| formula | symmetry | case | method | result | experiment |
|---|---|---|---|---|---|
| Cr$_{3}$SiN | #63 | - | r2SCAN | density 5.85 g/cm³; cohesive energy 4.39 eV/atom; states at Fermi level 0.497 per eV per atom | - |
| cubic Cs2TaCl6 | Fm-3m, cubic | - | PBE | density 3.63 g/cm³; energy above competing phases -4 meV/atom; cohesive energy 3.74 eV/atom; states at Fermi level 1.07 per eV per atom | - |
| Mn$_{2}$O$_{3}$ (manganese sesquioxide) | #15 | - | r2SCAN+U | density 5.05 g/cm³ | Mn2O3 (α, Ia-3): density = 4.89 g/cm³ (298 K) |
| MgPbSe$_{2}$ | #31 | - | rev-vdW-DF2 | density 6.36 g/cm³ | - |
| Sc3Zr6In | P21/m | - | r2SCAN | density 5.66 g/cm³; energy above competing phases 22 meV/atom; cohesive energy 5.00 eV/atom; states at Fermi level 0.69 per eV per atom | - |
| Na$_{6}$OSBr$_{2}$ | #225 | - | r2SCAN | density 2.50 g/cm³; energy above competing phases 66 meV/atom; cohesive energy 2.95 eV/atom | - |
| Hf$_{2}$CsSe$_{4}$ | #10 | spin polarization neglected | PBE | density 6.01 g/cm³; cohesive energy 4.81 eV/atom; states at Fermi level 0.35 per eV per atom | - |
| TmLiF$_{4}$ | #125 | - | r2SCAN | density 6.21 g/cm³; energy above competing phases 20 meV/atom | - |
| Sn$_{2}$BF$_{7}$ | #9 | - | r2SCAN+rVV10 | density 4.37 g/cm³; energy above competing phases 20 meV/atom; cohesive energy 4.66 eV/atom | - |
| SnTi$_{3}$Ba$_{4}$O$_{12}$ | #160 | - | r2SCAN+rVV10 | density 6.35 g/cm³; energy above competing phases 0 meV/atom; cohesive energy 6.32 eV/atom | - |
| Hf$_{3}$Ba$_{5}$Sb$_{2}$O$_{15}$ | #8 | spin polarization neglected | r2SCAN | density 7.60 g/cm³; cohesive energy 6.14 eV/atom | - |
| antifluorite lithium oxide | - | -1% (001) biaxial strain | PBEsol | density 2.101 g/cm³; mean distance to the nearest neighbour 1.972 Å; shortest distance from Li to its first shell of neighbours 1.972 Å; longest distance from Li to its first shell of neighbours 1.972 Å; strain normal to the (001) plane 0.179 % | unstrained Li2O (Fm-3m): density = 2013 kg/m³ (298 K) |